First-principles data

DFT (r2SCAN) predicts that barium silver fluoride (Ba4AgF10) in R-3m, rhombohedral has an effective hole mass parallel to the ab plane of 1.6 m_0.
r²SCAN+U predicts that CaCo2(PO4)2 in P-1 has a m*_h (14° off [1−10]) of 14 m_0 and a m*_h (5° off [111]) of 38 m_0.
DFT (r2SCAN) predicts that barium titanium niobium sulfide (Ba2TiNbS6) in R-3m, rhombohedral has an effective hole mass parallel to the ab plane of 1.1 m_0 and a hole effective mass along [001] of 6.4 m_0.
DFT (r2SCAN) gives barium strontium yttrium oxide (BaSr2Y6O12) in P-6, hexagonal an effective hole mass parallel to the ab plane of 10 m_0 and a hole effective mass along [001] of 4.8 m_0.
DFT (r2SCAN) gives NaLaOsO6 in P312 an effective hole mass parallel to the ab plane of 20 m_0 and a hole effective mass along [001] of 2.6 m_0.
r²SCAN+rVV10 gives AgSeTe in P1, triclinic a hole effective mass at 17° from the normal to the ab plane of 0.26 m_0, a m_h at 19° to [100] of 1.4 m_0 and an effective hole mass along a direction 19 degrees from the crystallographic b axis of 3.1 m_0.
r²SCAN+rVV10 predicts that Br2Cl2CuK2 in Cmmm, orthorhombic has a hole effective mass along [100] of 1.2 m_0 and a m*_h,b of 3.0 m_0.
r²SCAN+U gives Li2Ni(CO3)2 in P21/c a m*_h,b of 2.7 m_0, a hole effective mass at 7° from the c axis of 9.8 m_0 and a hole mass 7° off the bc-plane normal of 30 m_0.
r²SCAN+U gives clinopyroxene CaGe2MnO6 a hole effective mass along [100] of 2.5 m_0 and a m*_h,b of 2.7 m_0.
DFT (r2SCAN) predicts that magnesium cadmium sulfide (MgCd2S3) in Imm2, orthorhombic has a hole effective mass along [100] of 0.49 m_0, a hole effective mass along [001] of 1.3 m_0 and a m*_h,b of 3.4 m_0.
DFT (r2SCAN) gives I4K2MoO14 in C2/c, monoclinic a m_h at 11° to [100] of 2.5 m_0, a hole effective mass at 11° from the normal to the ab plane of 7.2 m_0 and a m*_h,b of 14 m_0.
r²SCAN+rVV10 predicts that C14H11EuN2O11 in P-1 has a hole mass 19° off the bc-plane normal of 18 m_0 and an effective hole mass along a direction 19 degrees from the crystallographic b axis of 20 m_0.
DFT (r2SCAN) gives sodium iron oxide (Na4FeO4) in P-1, triclinic a hole mass 35° off the bc-plane normal of 1.5 m_0.
DFT (r2SCAN) predicts that AmB2H8 in Fdd2, orthorhombic has a m*_h,b of 3.8 m_0, a hole effective mass along [100] of 4.6 m_0 and a hole effective mass along [001] of 4.8 m_0.
DFT (r2SCAN) predicts that F5Fr2ORbZr in I4mm, tetragonal has an effective hole mass parallel to the ab plane of 6.1 m_0 and a hole effective mass along [001] of 4.3 m_0.
DFT (r2SCAN) gives La2Ce2O5Se2 in I4/mmm an effective hole mass parallel to the ab plane of 0.56 m_0.